Calculated properties

When Ti6PtGa5 [Immm] is calculated with r²SCAN, the energy above hull (E_hull) is 6 meV atom⁻¹, the crystal binding energy relative to isolated atoms is 4.61 eV atom⁻¹, the density of states at the Fermi level is 0.61 per eV per atom, the unrenormalised electronic heat capacity coefficient is 17.2 mJ/(mol K²), the D_calc is 7.42 g/cc and the spin-orbit-corrected formation energy per atom is -0.610 eV atom⁻¹.
We ran r2SCAN+rVV10 on melt-quenched amorphous 72.6SiO2·19.1K2O·8.3B2O3 (remark: a learned potential made the glass) and found that its lattice vibrational entropy at 300 K is 2.18 k_B per atom and its zero-point energy is 94.6 meV atom⁻¹.
When Co2N [Pbcn] is calculated with r²SCAN, the energy above hull (E_hull) is 204 meV atom⁻¹, the crystal binding energy relative to isolated atoms is 4.55 eV atom⁻¹, the density of states at the Fermi level is 0.75 per eV per atom, the unrenormalised electronic heat capacity coefficient is 5.31 mJ/(mol K²) and the D_calc is 7.98 g/cc. In experiments on Co2N (Pnnm), the density is 7.66 g/cm³ (X-ray density).
When MgSc2Al [Fm-3m] is calculated with DFT-LDA, the softest optical mode frequency at q = 0 (negative if unstable) is 216.7 cm^-1, the mean coefficient of linear thermal expansion at T = 300 K is 12.09 ppm/K, the Grüneisen parameter at 300 K is 1.336, the Cp at 300 K is 94.40 J/(mol K) and the S(298.15 K) is 113.32 J/(mol K).
When Mn4AuAlC2 [P-6m2] is calculated with r²SCAN, the energy above hull (E_hull) is 76 meV atom⁻¹, the crystal binding energy relative to isolated atoms is 4.55 eV atom⁻¹, the density of states at the Fermi level is 0.16 per eV per atom, the unrenormalised electronic heat capacity coefficient is 3.04 mJ/(mol K²), the D_calc is 8.22 g/cc and the spin-orbit-corrected formation energy per atom is -0.159 eV atom⁻¹.
When ZrTi3N [Pm-3m] is calculated with r²SCAN, the energy above hull (E_hull) is 137 meV atom⁻¹, the crystal binding energy relative to isolated atoms is 5.66 eV atom⁻¹, the density of states at the Fermi level is 0.85 per eV per atom, the unrenormalised electronic heat capacity coefficient is 10.00 mJ/(mol K²) and the D_calc is 5.43 g/cc.
When ferroelectric CsH2PO4 is calculated with r²SCAN, the vibrational entropy at 50 K is 32.8 J/(mol K), the vibrational entropy at 100 K is 69.6 J/(mol K), the vibrational entropy at 200 K is 123.2 J/(mol K), the vibrational entropy at 298 K is 163.2 J/(mol K), the vibrational entropy at 600 K is 256.0 J/(mol K) and the vibrational entropy at 1000 K is 340.0 J/(mol K).
When filled skutterudite PrRu4P12 is calculated with r²SCAN, the energy above hull (E_hull) is 12 meV atom⁻¹, the density of states at the Fermi level is 0.25 per eV per atom, the unrenormalised electronic heat capacity coefficient is 10.0 mJ/(mol K²) and the D_calc is 5.77 g/cc.
When SrNi2Si2N [I4/mmm] is calculated with PBEsol+DMFT, the electronic specific heat coefficient is 5.922 mJ/(mol K²).
When LiYW2O8 [P2/c] is calculated with r²SCAN, the vibrational entropy at 50 K is 20 J/(mol K), the vibrational entropy at 100 K is 65 J/(mol K), the vibrational entropy at 200 K is 157 J/(mol K), the vibrational entropy at 298 K is 236 J/(mol K), the vibrational entropy at 600 K is 412 J/(mol K) and the vibrational entropy at 1000 K is 556 J/(mol K).
When Fe2AlGe [Pmmm] (P4/mmm order with 33% unlike pairs) is calculated with PBEsol+DMFT, the electronic specific heat coefficient is 14.088 mJ/(mol K²).
When Li3ZnSc8Ni4 [I4/mmm] is calculated with PBEsol+DMFT, the electronic specific heat coefficient is 29.04 mJ/(mol K²).
We ran r2SCAN+rVV10 on Tl2Nb3Br9 [C2/m] and found that its vibrational entropy at 50 K is 118 J/(mol K), its vibrational entropy at 100 K is 263 J/(mol K), its vibrational entropy at 200 K is 466 J/(mol K), its vibrational entropy at 298 K is 598 J/(mol K), its vibrational entropy at 600 K is 836 J/(mol K) and its vibrational entropy at 1000 K is 1014 J/(mol K).
When a (0001) slab of Co (about 10 Å thick) is calculated with PBEsol+DMFT, the electronic specific heat coefficient is 11.92 mJ/(mol K²).
We ran PBEsol+DMFT on Ta2RuCo3Ni2 [Cmmm] and found that its electronic specific heat coefficient is 39.072 mJ/(mol K²).
When CaLaSn [I4/mmm] is calculated with r²SCAN, the energy above hull (E_hull) is 0.0 meV atom⁻¹, the crystal binding energy relative to isolated atoms is 3.86 eV atom⁻¹, the density of states at the Fermi level is 0.29 per eV per atom, the unrenormalised electronic heat capacity coefficient is 2.01 mJ/(mol K²), the D_calc is 4.93 g/cc and the spin-orbit-corrected formation energy per atom is -0.769 eV atom⁻¹.
We ran PBEsol+DMFT on a (110) slab of CrIr4 (about 8 Å thick ({210} on the underlying cubic axes), with Ni for the outermost Ir) and found that its electronic specific heat coefficient is 29.840 mJ/(mol K²).
When Mg2Pd4In3 [P-3m1] is calculated with r²SCAN, the energy above hull (E_hull) is 64 meV atom⁻¹, the crystal binding energy relative to isolated atoms is 3.59 eV atom⁻¹, the density of states at the Fermi level is 0.33 per eV per atom, the unrenormalised electronic heat capacity coefficient is 7.11 mJ/(mol K²) and the D_calc is 8.66 g/cc.
When Na2UPo3 [C2/m] is calculated with r2SCAN+rVV10, the energy above hull (E_hull) is 0.0 meV atom⁻¹, the crystal binding energy relative to isolated atoms is 3.46 eV atom⁻¹, the density of states at the Fermi level is 0.20 per eV per atom, the unrenormalised electronic heat capacity coefficient is 2.82 mJ/(mol K²), the D_calc is 7.38 g/cc and the spin-orbit-corrected formation energy per atom is -0.793 eV atom⁻¹.
We ran GGA-PBEsol on InAl2PAs2 [P3m1] and found that its softest optical mode frequency at q = 0 (negative if unstable) is 46.94 cm^-1, its mean coefficient of linear thermal expansion at T = 300 K is 3.555 ppm/K, its basal-plane linear expansion coefficient α⊥ at 300 K is 3.356 ppm/K, its linear thermal expansion coefficient parallel to the c axis at 300 K is 3.951 ppm/K, its Grüneisen parameter at 300 K is 0.476 and its Cp at 300 K is 134.16 J/(mol K).
When HfNb2Mo [Immm] is calculated with PBEsol+DMFT, the electronic specific heat coefficient is 11.008 mJ/(mol K²).
We ran r²SCAN on LaCrO4(OH) [P21/c] and found that its vibrational entropy at 50 K is 15.2 J/(mol K), its vibrational entropy at 100 K is 49.6 J/(mol K), its vibrational entropy at 200 K is 113.6 J/(mol K), its vibrational entropy at 298 K is 164.0 J/(mol K), its vibrational entropy at 600 K is 274.4 J/(mol K) and its vibrational entropy at 1000 K is 366.4 J/(mol K).
When MgNiP [Pnma] is calculated with r2SCAN, quasi-harmonic to first order, at constant pressure, with the electrons' part, if any, the heat capacity at constant pressure at 300 K (r2SCAN) is 70.2 J/(mol K).
We ran PBEsol+DMFT on Mn2B [I4/mcm] (at 8 GPa) and found that its electronic specific heat coefficient is 6.960 mJ/(mol K²). Measurements on Mn2B (phase not stated) at ambient pressure find a Sommerfeld coefficient of 13.761 mJ/(mol K²).